r2SCAN gives AgReCl6 (R-3) a distance to the convex hull of 0.0 meV per atom, a cohesive energy (E_coh) of 3.05 eV/atom, a N(EF) of 0.47 per eV per atom, a bare Sommerfeld coefficient of 8.80 mJ/(mol K²), a density of 4.47 g/cm³ and a heat of formation with spin-orbit effects included of -0.770 eV/atom.

PBEsol+DMFT gives ordered HfTa0.5Nb0.5S2Se2 (C2/m) a γ of 6.582 mJ/(mol K²).